DFT results

1. tetragonal Li13Mn4(PO4)3P4 in I-42m: DFT-HSE06 calculated bandgap energy 1.93 eV
2. triclinic RaGa2SiSe6 in P1: HSEsol calculated largest energy gap near the Fermi level 3.126 eV, calculated E_gap (HOMO-LUMO) 3.126 eV
3. monoclinic ZnBrF in P21/c: r²SCAN+rVV10 shortest Zn–F bond length 1.91 Å, shortest Zn–Br bond length 2.37 Å
4. tetragonal RuCo6Ni in P4/mmm: PBEsol+DMFT largest local d moment surviving at long times in the paramagnet 0.913 μB, largest unscreened (instantaneous) d-shell local moment 1.656 μB, quasiparticle mass renormalisation 2.237
5. Er3Si5/Si (110) stack, with interfacial Al: DFT-r2SCAN energy per unit interface area 0.59 J/m²
6. monoclinic Pt2Pd2Ni5 in C2/m, (100) surface, 10.4 Å film: PBEsol+DMFT largest local d moment surviving at long times in the paramagnet 0.837 μB, largest unscreened (instantaneous) d-shell local moment 1.061 μB
7. Cu3InS6 in Cmmm: PBEsol+DMFT largest local d moment surviving at long times in the paramagnet 0.028 μB, largest unscreened (instantaneous) d-shell local moment 0.516 μB, quasiparticle mass renormalisation 1.012
8. NH4Y(C2O4)(SO4)·H2O in P21/c, H vacancy, site 4e at 0.03 0.59 0.26: r²SCAN+rVV10 with HSE06 band edges ZPL (e⁻ capture at q = 0) 2.68 eV, E_rel (e⁻ capture at q = 0) 1.38 eV, average phonon energy ⟨ħω⟩ for electron trapping at a defect of charge 0 133 meV, classical barrier for nonradiative electron capture in the 0 charge state 0.31 eV, Eem (radiative e⁻ capture, initial charge 0) 1.30 eV, luminescence band width at 300 K for capture of an electron by the defect with charge 0 1.01 eV
9. tetragonal La4Mg3Ag in P4/mmm: DFT-r2SCAN modulus of rigidity 19.5 GPa, modulus of elasticity 50.0 GPa, Poisson's coefficient ν 0.28, density 5.02 g/cm³, bulk modulus under hydrostatic loading 37.8 GPa, universal anisotropy index A^U 2.0
10. rhombohedral AlCr2VS6 in R3: DFT-r2SCAN modulus of rigidity 57.9 GPa, modulus of elasticity 147 GPa, Poisson's coefficient ν 0.27, density 3.60 g/cm³, bulk modulus under hydrostatic loading 104 GPa, universal anisotropy index A^U 0.25
11. monoclinic BiIn3Te6 in P21/m: DFT-HSE06 calculated Eg^dir 0.66 eV, calculated band gap including spin-orbit coupling 0.14 eV, calculated min. direct gap (incl. SOC) 0.41 eV
12. tetragonal HfRu2Ti in P4/mmm, on the lattice of HfRu2In: DFT-PBEsol basal-plane resistivity due to electron-phonon scattering at 300 K 7.463 micro-ohm cm, phonon resistivity ρph parallel to c at T = 300 K 8.210 micro-ohm cm, electron-phonon coupling strength λ 0.152, 300 K electron mean free path 30.41 nm